| Crystal | Symmetry | Case | Theory | Swap energy ΔE_swap for two nearby atoms [eV] |
|---|---|---|---|---|
| BiTaO4 | Pnna | Bi and Ta on each other's sites, charge: 0 | DFT (r2SCAN) | 2.63 |